Computed values

| formula | space group | functional | remark | result |
|---|---|---|---|---|
| Ti3PdZn2 | P4mm | GGA-PBEsol | - | magnetic moment per formula unit 0.00 μB |
| AgFe2InTe4 | I-42m | r2SCAN+rVV10 | - | total spin moment 0.00 μB per formula unit |
| Gd2Pd7Si3 | P6/mmm | PBE+U | another spin order may be lower | magnetic moment 14.58 μB/formula unit |
| LiAg2GaF6 | P2_1/c | r²SCAN | - | net moment 0.00 μB/formula unit |
| LuBeScHfO6 | P2_1 | r²SCAN | - | magnetic moment 0.00 μB/formula unit |
| delafossite CuCoO2 | - | r2SCANh | - | magnetic moment 0.00 μB/formula unit |
| Ca2CuWO6 | P21/c | r²SCAN | - | magnetic moment per formula unit 0.00 μB |
| HfFe3Co8Ga4 | R-3m | r²SCAN | - | magnetic moment 16.55 μB/formula unit |